Q: What does PET-OMAD-S (machine-learned potential) give for defect chalcopyrite CdIn2Te4 (I-4)?
A: The unit-cell volume is 481.9 Å³ and the number of formula units Z is 2.

Task: estimate the r²SCAN+rVV10 result for Sr₃Bi₂Br₂ (P4/nmm, tetragonal).
Answer: unit-cell volume (14 atoms) 486.4 Å³

Q: What does r²SCAN+rVV10 give for SmBiW₂O₉ (Pnma, orthorhombic)?
A: The unit cell volume (52 atoms) is 726.4 Å³.

Task: estimate the r2SCAN result for Ca₂Y₄AlGaO₂ (I4/mmm, tetragonal).
Answer: conventional cell volume 420.1 Å³ and number of formula units Z 2

Task: estimate the r²SCAN+rVV10 result for CsK₂PuI₆ (R3, rhombohedral).
Answer: cell volume V (hexagonal axes) 1490 Å³, number of atoms in the cell 30 and volume per atom 49.66 Å³

Task: estimate the MACE-MPA-0 (machine-learned potential) result for BiFe₂AlO₆ (R3, rhombohedral).
Answer: unit-cell volume (hexagonal axes, Z = 3) 344.8 Å³

Task: estimate the PET-OMat-S (machine-learned potential) result for Sc₃SnC (Pm3̄m, cubic).
Answer: unit cell volume 93.26 Å³, number of formula units Z 1 and volume per atom 18.65 Å³

Q: What does PBEsol give for CuInO₂ (C2, monoclinic)?
A: The volume of the unit cell is 209.1 Å³ and the number of formula units Z is 4.

Q: What does MACE-MPA-0 (machine-learned potential) give for Na₂PtSe₂ (Cmc2₁, orthorhombic)?
A: The unit-cell volume is 459.6 Å³, the number of formula units Z is 4 and the volume per atom is 22.98 Å³.

Task: estimate the PBEsol result for TiSi₂O₆ (C2, monoclinic).
Answer: volume of the unit cell (Z = 2) 262.7 Å³

Q: What does HSE06 give for Ga4AlN5 (I-4)?
A: The volume of the conventional unit cell is 223.4 Å³ and the number of formula units Z is 2.

Q: What does LDA give for L12 ZrIr3 (Pm-3m)?
A: The unit cell volume is 59.80 Å³ and the number of formula units Z is 1.

Q: What does PBE give for chalcopyrite CuGaSe2 (I-42d)?
A: The unit cell volume (16 atoms) is 365.2 Å³.

Q: What does MACE-MPA-0 (machine-learned potential) give for TiNi₂Ge (P6₃/mmc, hexagonal)?
A: The conventional cell volume is 105.9 Å³ and the number of atoms in the cell is 8.

Task: estimate the PBEsol result for Nb₁₁W (Cmmm, orthorhombic).
Answer: unit-cell volume 415.8 Å³ and number of atoms in the cell 24

Q: What does PBE give for wurtzite SiGe (P63mc)?
A: The conventional cell volume is 87.68 Å³ and the number of formula units Z is 2.

Q: What does PET-MAD-S 1.6 (machine-learned potential) give for HgZnTe₂ (R3m, rhombohedral)?
A: The volume of the unit cell (hexagonal axes) is 382.9 Å³ and the number of formula units Z is 3.

Task: estimate the r2SCAN result for Hf₂TiAg (P4/mmm, tetragonal).
Answer: conventional cell volume 78.12 Å³, number of atoms in the cell 4 and volume per atom 19.53 Å³

Q: What does HSE06 give for CuAu₂AsS₄ (I4̄2m, tetragonal)?
A: The cell volume V (Z = 2) is 334.7 Å³.

Q: What does SevenNet-l3i5 (machine-learned potential) give for La₂Ir₂RuNi (C2/m, monoclinic)?
A: The cell volume is 224.9 Å³ and the number of atoms in the cell is 12.

Q: What does r2SCAN give for Na14Cd3Sb4O20 (P1)?
A: The unit cell volume (41 atoms) is 502.2 Å³ and the volume per atom is 12.25 Å³.

Q: What does PBE give for cubic Li₃Bi (Fm3̄m, cubic)?
A: The volume of the conventional unit cell is 304.7 Å³ and the number of formula units Z is 4.

Q: What does vdW-DF-C09 give for AlGaN2 (R3m)?
A: The unit-cell volume (hexagonal axes, 24 atoms) is 266.4 Å³.

Q: What does r²SCAN+U give for CoMnF₄ (P2/m, monoclinic)?
A: The unit cell volume (Z = 2) is 148.1 Å³.